Calculations on MnSbS2Br in C2/m with r2SCAN+rVV10 yield a highest spin magnetic moment among all atomic sites of 4.481 μ_B.
Calculations on a neutral Br vacancy (4-fold site) in Li2FeBr4 in Cmmm (28-atom cell) with r2SCAN+rVV10 (remark: doubtful: the run may have ended in a false, metastable or unconverged electronic or spin state) yield a highest spin magnetic moment among all atomic sites of 3.474 μ_B.
Calculations on ReSrF6 in R-3m (with the lattice vectors of BaReF6) with DFT-PBEsol yield a highest spin magnetic moment among all atomic sites of 1.708 μ_B.
Calculations on CuGdOSe in P4/nmm (uniaxial strain ∥ [100]: +2.25%) with DFT (r2SCAN) yield a highest spin magnetic moment among all atomic sites of 6.911 μ_B, a strain energy per atom of 3.874 meV per atom and a tension-positive uniaxial stress of 3.294 GPa.
With TASK, we obtain for VBiH6 in R-3 a highest spin magnetic moment among all atomic sites of 1.965 μ_B.
With rVV10, we obtain for iron oxychloride in P2/c (with the lattice vectors of FeOBr) a highest spin magnetic moment among all atomic sites of 3.502 μ_B.
Calculations on zircon-type gadolinium vanadate with SOGGA yield a highest spin magnetic moment among all atomic sites of 6.786 μ_B.
With hybrid DFT (HSE06), we obtain for AlCr4N3 in P63/mmc (with the lattice vectors of Ti4AlN3) a highest spin magnetic moment among all atomic sites of 3.028 μ_B.
With HSE12, we obtain for Cd2CoO3 in Cc (remark: not the ground state) a highest spin magnetic moment among all atomic sites of 2.605 μ_B.
With r2SCAN+rVV10, we obtain for CrCuGeS4 in C2/m a highest spin magnetic moment among all atomic sites of 2.729 μ_B.
Calculations on CuWBa2O6 in I4/mmm (+2% biaxial strain parallel to (001), zero out-of-plane strain) with hybrid DFT (HSE06) yield a highest spin magnetic moment among all atomic sites of 0.781 μ_B.
With sX-LDA, we obtain for LaMnOTe2 in C2/m (remark: not the ground state) a highest spin magnetic moment among all atomic sites of 4.653 μ_B.